ScCl3 (R-3) was studied in r²SCAN+rVV10 with independent particles and HSE06's gap, at long wavelengths, where its long-wave birefringence by independent particles equals 0.038 and its long-wave refractive index by independent particles equals 1.84.
Within r²SCAN with independent particles and HSE06's gap, at long wavelengths, ordered K₂Se₀.₅S₀.₅ (#123) is found to have a long-wave birefringence by independent particles of 0.001 and a long-wave refractive index by independent particles of 1.77.
ordered GeTe₀.₅Se₀.₅ (#160) was studied in r²SCAN with independent particles and G0W0's gap, at long wavelengths, where its long-wave birefringence by independent particles equals 0.375 and its long-wave refractive index by independent particles equals 5.19.
CsBrCl4 (P-1) was studied in r²SCAN+rVV10 with independent particles and HSE06's gap, at long wavelengths, where its long-wave birefringence by independent particles equals 0.642 and its long-wave refractive index by independent particles equals 1.96.
P₈S₃ (#146) was studied in r²SCAN+rVV10 with independent particles and HSE06's gap, at long wavelengths, where its long-wave birefringence by independent particles equals 0.054 and its long-wave refractive index by independent particles equals 2.49.
O₆Sr₂TeTi (#146) was studied in r²SCAN with independent particles and HSE06's gap, at long wavelengths, where its long-wave birefringence by independent particles equals 0.149 and its long-wave refractive index by independent particles equals 2.11.
AsPSe₃ (#143) was studied in r²SCAN+rVV10 with independent particles and HSE06's gap, at long wavelengths, where its long-wave birefringence by independent particles equals 0.370 and its long-wave refractive index by independent particles equals 4.10.
Within r²SCAN with independent particles and HSE06's gap, at long wavelengths, BrSSc (#63) is found to have a long-wave birefringence by independent particles of 0.145 and a long-wave refractive index by independent particles of 2.14.
Within r²SCAN with independent particles and r²SCAN's gap, at long wavelengths, As₂Ba₃O₂Zn₂ (#166) is found to have a long-wave birefringence by independent particles of 0.054 and a long-wave refractive index by independent particles of 2.84.
Within r²SCAN+rVV10 with independent particles and HSE06's gap, at long wavelengths, CsI₃Si (#160) is found to have a long-wave birefringence by independent particles of 0.019 and a long-wave refractive index by independent particles of 2.78.
cadmium(II) chloride (#166) was studied in r²SCAN+rVV10 with independent particles and HSE06's gap, at long wavelengths, where its long-wave birefringence by independent particles equals 0.040 and its long-wave refractive index by independent particles equals 1.85. Experimentally, it has a refractive index of 1.714 (at 589 nm, least principal value).
Within r²SCAN with independent particles and HSE06's gap, at long wavelengths, CdAs2O6 (P-31m) is found to have a long-wave birefringence by independent particles of 0.050 and a long-wave refractive index by independent particles of 1.90.
potassium dimolybdate (#2) was studied in r²SCAN with independent particles and HSE06's gap, at long wavelengths, where its long-wave birefringence by independent particles equals 0.114 and its long-wave refractive index by independent particles equals 1.92.
CdRbSe₃Y (#63) was studied in r²SCAN with independent particles and HSE06's gap, at long wavelengths, where its long-wave birefringence by independent particles equals 0.127 and its long-wave refractive index by independent particles equals 2.29.
Within r²SCAN with independent particles and HSE06's gap, at long wavelengths, AcBrTe (#59) is found to have a long-wave birefringence by independent particles of 0.236 and a long-wave refractive index by independent particles of 2.19.
F₁₄Hg₇OSb₂ (#1) was studied in r²SCAN with independent particles and HSE06's gap, at long wavelengths, where its long-wave birefringence by independent particles equals 0.349 and its long-wave refractive index by independent particles equals 1.89.
BaSrSbO4 (P1) was studied in r²SCAN+rVV10 with independent particles and HSE06's gap, at long wavelengths, where its long-wave birefringence by independent particles equals 0.095 and its long-wave refractive index by independent particles equals 2.08.
F₉Hg₆PTe₄ (#87) was studied in r²SCAN with independent particles and HSE06's gap, at long wavelengths, where its long-wave birefringence by independent particles equals 0.043 and its long-wave refractive index by independent particles equals 2.26.
Within r²SCAN+rVV10 with independent particles and HSE06's gap, at long wavelengths, Ca₂Se₄Sn (#65) is found to have a long-wave birefringence by independent particles of 0.125 and a long-wave refractive index by independent particles of 2.51.
CaAs2O6 (P-31m) was studied in r²SCAN with independent particles and HSE06's gap, at long wavelengths, where its long-wave birefringence by independent particles equals 0.053 and its long-wave refractive index by independent particles equals 1.81. As measured, CaAs2O6 (P-31m) has a refractive index of 1.635 (at 589 nm, greatest principal value).
indium(I) bromide (#63) was studied in r²SCAN+rVV10 with independent particles and HSE06's gap, at long wavelengths, where its long-wave birefringence by independent particles equals 0.316 and its long-wave refractive index by independent particles equals 2.72.
NbO₆SbTi (#14) was studied in r²SCAN with independent particles and HSE06's gap, at long wavelengths, where its long-wave birefringence by independent particles equals 0.113 and its long-wave refractive index by independent particles equals 2.34.
CNSi (#60) was studied in r²SCAN+rVV10 with independent particles and HSE06's gap, at long wavelengths, where its long-wave birefringence by independent particles equals 1.011 and its long-wave refractive index by independent particles equals 2.32.
Within r²SCAN with independent particles and HSE06's gap, at long wavelengths, Mo₃O₈Zn₂ (#198) is found to have a long-wave birefringence by independent particles of 0.000 and a long-wave refractive index by independent particles of 2.69.
BrCuP₄S₃ (#2) was studied in r²SCAN+rVV10 with independent particles and HSE06's gap, at long wavelengths, where its long-wave birefringence by independent particles equals 0.212 and its long-wave refractive index by independent particles equals 2.43.
Within r²SCAN with independent particles and G0W0's gap, at long wavelengths, Ca₃H₂Sn (#63) is found to have a long-wave birefringence by independent particles of 0.210 and a long-wave refractive index by independent particles of 3.20.
CCuNaO₃ (#11) was studied in r²SCAN+rVV10 with independent particles and HSE06's gap, at long wavelengths, where its long-wave birefringence by independent particles equals 0.291 and its long-wave refractive index by independent particles equals 1.86.
BaLi₂S₂ (#139) was studied in r²SCAN+rVV10 with independent particles and HSE06's gap, at long wavelengths, where its long-wave birefringence by independent particles equals 0.007 and its long-wave refractive index by independent particles equals 2.15.